With DFT-LDA, we obtain for AsIn4Sb3 (No. 156) a cell volume of 253.8 Å³ and a number of formula units Z of 1. Calculations on ordered Hf0.5Zr0.5SiO4 (No. 82) with MACE-MPA-0 (machine-learned potential) yield a unit cell volume of 242.3 Å³, a number of atoms in the cell of 24 and a volume per atom of 10.09 Å³. Calculations on As4Ga2MgSi2 (No. 12) with r2SCAN+rVV10 yield a volume of the unit cell of 404.6 Å³ and a number of atoms in the cell of 18. With GGA-PBEsol, we obtain for Hg6SSeTe4 (No. 5) a volume of the conventional unit cell of 678.3 Å³, a number of formula units Z of 2 and a volume per atom of 28.26 Å³. With r2SCAN+rVV10, we obtain for AsB2In2P3 (No. 156) a volume of the conventional unit cell of 143.2 Å³ and a number of atoms in the cell of 8. With rSCAN, we obtain for SeSn2Te (No. 8) a unit cell volume of 735.2 Å³ and a number of formula units Z of 6. Calculations on Al3BN2P2 (No. 156) with HISS yield a unit cell volume of 111.4 Å³ and a number of atoms in the cell of 8. Calculations on N4NbSc3 (No. 13) with r²SCAN yield a volume of the unit cell (16 atoms) of 177.0 Å³ and a volume per atom of 11.06 Å³. With r²SCAN, we obtain for Ge2La2RhRu (No. 115) a unit-cell volume (6 atoms) of 132.3 Å³. With PET-MAD-S 1.6 (machine-learned potential), we obtain for TlCu3S2 (C2/m) a unit-cell volume (Z = 4) of 433.0 Å³. With r²SCAN, we obtain for Cu3Au-type InPt3 a unit cell volume of 64.68 Å³, a number of formula units Z of 1 and a volume per atom of 16.17 Å³. Calculations on KNa2Au3As2 (R-3m) with DFT-LDA yield a unit cell volume (hexagonal axes, 24 atoms) of 536.3 Å³ and a volume per atom of 22.35 Å³. Calculations on ordered FeS0.5Se0.5 (No. 129) with rev-vdW-DF2 (remark: doubtful) yield a cell volume of 135.7 Å³ and a number of atoms in the cell of 8. With WC, we obtain for Au2CNRh2Sr4 (No. 139) a unit cell volume of 435.5 Å³ and a number of atoms in the cell of 20. With DFT-LDA, we obtain for Cu2InSn3 (No. 187) a conventional cell volume (Z = 1) of 124.0 Å³ and a volume per atom of 20.67 Å³. With HSE, we obtain for LaNi4Si (Cmmm) a unit cell volume (12 atoms) of 169.4 Å³. Calculations on Cl8In2V3 (No. 166) with r2SCAN+rVV10 yield a cell volume (hexagonal axes) of 1031 Å³ and a number of atoms in the cell of 39. With MACE-MPA-0 (machine-learned potential), we obtain for ordered In1.5Al1.5NSb2 (No. 156) a cell volume (12 atoms) of 307.2 Å³. With PET-MAD-S 1.6 (machine-learned potential), we obtain for ordered Ta0.5Nb0.5P (No. 25) a unit cell volume (8 atoms) of 126.8 Å³ and a volume per atom of 15.84 Å³. Calculations on hexagonal lithium antimonide (No. 194) with r²SCAN yield a unit cell volume of 157.9 Å³, a number of atoms in the cell of 8 and a volume per atom of 19.74 Å³. With r2SCAN+rVV10, we obtain for C12H10BiBr3N2 (No. 2) a unit cell volume of 724.6 Å³ and a number of atoms in the cell of 56. Calculations on InNi2PtSc4 (No. 166) with MACE-MPA-0 (machine-learned potential) yield a volume of the conventional unit cell (hexagonal axes) of 435.3 Å³ and a number of formula units Z of 3. Calculations on SrCaAgZn (F-43m) with r²SCAN yield a unit cell volume of 434.6 Å³ and a number of formula units Z of 4. With PBE+D3(BJ), we obtain for S4SnTi (No. 156) a conventional cell volume of 123.8 Å³ and a number of atoms in the cell of 6.